Computed values

According to DFT (r2SCAN), BaIrPbO6 [P312] has a unit cell volume (9 atoms) of 149.6 Å³.

According to DFT (r2SCAN), V3NiPt2 [P4/mmm] has a unit cell volume (6 atoms) of 80.82 Å³.

According to CHGNet 0.3.0 (machine-learned potential), Ca4CoNiO6 [C2/m] has a unit cell volume of 306.1 Å³, a number of formula units Z of 2 and a volume per atom of 12.75 Å³.

According to r²SCAN+U, MgNiFeO4 [Imma] has a unit cell volume of 282.0 Å³, a number of atoms in the cell of 28 and a volume per atom of 10.07 Å³.

According to DFT (r2SCAN), LiMgZn2GaO5 [C2] has a unit cell volume (Z = 4) of 456.4 Å³ and a volume per atom of 11.41 Å³.

According to DFT (r2SCAN), Sr2Sc7Hf2In3C3O2 [P4mm] has a unit cell volume (Z = 1) of 369.0 Å³ and a volume per atom of 19.42 Å³.

At the hybrid DFT (HSE06) level, SrPbSn2O6 [I-42m] shows a unit cell volume of 266.8 Å³ and a number of formula units Z of 2.

At the hybrid DFT (HSE06) level, ScAsS4 [P-1] shows a unit cell volume of 318.4 Å³ and a number of atoms in the cell of 12.